Simulation summary

compound; space group; case; functional; first-shell Ti bond distance (max.) [Å]; perpendicular strain ε⊥ along the (001) normal [%]
TiZrHf2O8; No. 12; under biaxial strain of +0.5% in the (001) plane; HSE06 hybrid DFT; 2.005; -0.641